DFT results

Formula & Space group & Theory & Remark & Result & experiment \\
\hline
monoclinic PtPbCa2O6 & P2_1/c & DFT-r2SCAN & - & E$_{hull}$ 33 meV atom⁻¹; cohesive energy 4.82 eV atom⁻¹; mass density 7.60 g/cm³; heat of formation with spin-orbit effects included -1.833 eV atom⁻¹ & - \\
monoclinic BaSrCa$_{5}$ & C2/c, no. 15 & DFT-r2SCAN & - & E$_{hull}$ 70 meV atom⁻¹; cohesive energy 1.97 eV atom⁻¹; mass density 2.07 g/cm³ & - \\
KCuPaSe3 & Cmcm & r²SCAN+rVV10 & - & E$_{hull}$ 0.0 meV atom⁻¹; cohesive energy 4.69 eV atom⁻¹; mass density 5.98 g/cm³; heat of formation with spin-orbit effects included -1.353 eV atom⁻¹ & - \\
orthorhombic SrMnOS & Pnma, no. 62 & DFT-r2SCAN & - & E$_{hull}$ 4 meV atom⁻¹; cohesive energy 4.89 eV atom⁻¹; mass density 3.93 g/cm³ & - \\
orthorhombic Rb$_{2}$HfH$_{6}$ & Ama2, no. 40 & DFT-r2SCAN & - & E$_{hull}$ 0.0 meV atom⁻¹; cohesive energy 2.81 eV atom⁻¹; mass density 4.61 g/cm³; heat of formation with spin-orbit effects included -0.382 eV atom⁻¹ & - \\
Cs2Sc2TeSe3 & P3m1 & r²SCAN+rVV10 & - & E$_{hull}$ 12 meV atom⁻¹; cohesive energy 4.33 eV atom⁻¹; mass density 4.95 g/cm³; heat of formation with spin-orbit effects included -1.757 eV atom⁻¹ & - \\
tetragonal Cs$_{2}$AgMg$_{2}$F$_{7}$ & I4/mmm, no. 139 & DFT-r2SCAN & - & E$_{hull}$ 30 meV atom⁻¹; cohesive energy 4.24 eV atom⁻¹; mass density 4.92 g/cm³ & - \\
rhombohedral Cu$_{2}$CdSn$_{3}$S$_{8}$ & R-3m, no. 166 & DFT-r2SCAN & - & E$_{hull}$ 0.0 meV atom⁻¹; cohesive energy 3.54 eV atom⁻¹; mass density 4.61 g/cm³; heat of formation with spin-orbit effects included -0.517 eV atom⁻¹ & - \\
trigonal TlSc(SO$_{4}$)$_{2}$ & P-3m1, no. 164 & DFT-r2SCAN & - & E$_{hull}$ 9 meV atom⁻¹; cohesive energy 4.90 eV atom⁻¹; mass density 3.84 g/cm³; heat of formation with spin-orbit effects included -1.984 eV atom⁻¹ & - \\
C8H10Cl2MnN4O2 & C2/c & r²SCAN+rVV10 & - & E$_{hull}$ 200 meV atom⁻¹; cohesive energy 4.70 eV atom⁻¹; mass density 1.86 g/cm³ & - \\
Li6ReO6 & P-1 & DFT-r2SCAN & - & E$_{hull}$ 21 meV atom⁻¹; cohesive energy 4.69 eV atom⁻¹; mass density 4.43 g/cm³; heat of formation with spin-orbit effects included -2.066 eV atom⁻¹ & - \\
monoclinic C$_{9}$H$_{13}$ClCuN$_{2}$O$_{3}$ & P2$_{1}$, no. 4 & r²SCAN+rVV10 & - & E$_{hull}$ 185 meV atom⁻¹; cohesive energy 4.60 eV atom⁻¹; mass density 1.83 g/cm³ & - \\
cubic ZnPuF$_{6}$ & Fm-3m, no. 225 & DFT-r2SCAN & - & E$_{hull}$ 90 meV atom⁻¹; cohesive energy 4.56 eV atom⁻¹; mass density 4.88 g/cm³; heat of formation with spin-orbit effects included -3.356 eV atom⁻¹ & - \\
triclinic Bi$_{4}$MgO$_{8}$ & P1, no. 1 & DFT-r2SCAN & - & E$_{hull}$ 101 meV atom⁻¹; cohesive energy 3.95 eV atom⁻¹; mass density 8.10 g/cm³; heat of formation with spin-orbit effects included -1.230 eV atom⁻¹ & - \\
monoclinic ScV$_{2}$O$_{6}$ & Cm, no. 8 & r²SCAN+U & - & E$_{hull}$ 54 meV atom⁻¹; mass density 3.35 g/cm³ & - \\
rhombohedral RbNa$_{2}$PuF$_{6}$ & R3, no. 146 & DFT-r2SCAN & - & E$_{hull}$ 67 meV atom⁻¹; cohesive energy 4.52 eV atom⁻¹; mass density 4.89 g/cm³; heat of formation with spin-orbit effects included -3.372 eV atom⁻¹ & - \\
DyNpPo4 & Imm2 & r²SCAN+rVV10 & One compound that might be among its lowest competing phases, Np2Po3 (structure by analogy, space group I-42d, with 40 atoms in its primitive cell), went uncalculated, so the energy above the hull may be too low & E$_{hull}$ 31 meV atom⁻¹ & - \\
FrBePO4 & Pnma & DFT-r2SCAN & - & E$_{hull}$ 0.0 meV atom⁻¹; mass density 5.32 g/cm³; heat of formation with spin-orbit effects included -2.663 eV atom⁻¹ & - \\
rhombohedral Ag$_{3}$SF & R3, no. 146 & DFT-r2SCAN & - & E$_{hull}$ 27 meV atom⁻¹; cohesive energy 3.02 eV atom⁻¹; mass density 6.45 g/cm³ & - \\
Cs3LaBr6 & C2/c & r²SCAN+rVV10 & - & E$_{hull}$ 16 meV atom⁻¹; cohesive energy 3.72 eV atom⁻¹; mass density 4.11 g/cm³ & - \\
tetragonal NaAgPbF$_{6}$ & P4$_{2}$nm, no. 102 & DFT-r2SCAN & - & E$_{hull}$ 20 meV atom⁻¹; cohesive energy 3.48 eV atom⁻¹; mass density 5.22 g/cm³; heat of formation with spin-orbit effects included -2.111 eV atom⁻¹ & - \\
trigonal Rb$_{3}$LiCo$_{2}$Br$_{8}$ & P-3m1, no. 164 & r²SCAN+U+rVV10 & - & E$_{hull}$ 34 meV atom⁻¹; mass density 3.75 g/cm³ & - \\
tetragonal tungsten tetrabromide oxide & I4/m, no. 87 & r²SCAN+rVV10 & - & E$_{hull}$ 6 meV atom⁻¹; cohesive energy 3.85 eV atom⁻¹; mass density 5.54 g/cm³; heat of formation with spin-orbit effects included -0.982 eV atom⁻¹ & WOBr4 (I4): formation enthalpy -130.1 kcal/mol (298 K) \\
shimazakiite-4O (dicalcium diborate) & - & DFT-r2SCAN & - & E$_{hull}$ 0.0 meV atom⁻¹; cohesive energy 6.48 eV atom⁻¹; mass density 2.79 g/cm³ & Ca2B2O5 (P21/c): density 2.85 g/cm³ \\